Computed values

Compound, Symmetry, Functional, C46 [GPa]
C14H9ClN2, P21, r2SCAN+rVV10, 4.1
Ga3 Pt2 Sc2 Sn1, Cm, r2SCAN, 0.0